Simulation summary

BaMg₅Au₂ (Immm)
functional: DFT (PBEsol)
conventional cell volume (16 atoms): 386.5 Å³
volume per atom: 24.16 Å³

B2 muriate of potash
functional: r²SCAN+D4
volume of the unit cell (2 atoms): 52.81 Å³
volume per atom: 26.41 Å³

Ni₇Ge₂Si (I4/mmm)
functional: DFT (PBEsol)
unit cell volume (20 atoms): 239.1 Å³
volume per atom: 11.96 Å³

Cu₃GeO₄ (I4̄2m)
functional: SevenNet-0 (machine-learned potential)
unit cell volume (16 atoms): 192.1 Å³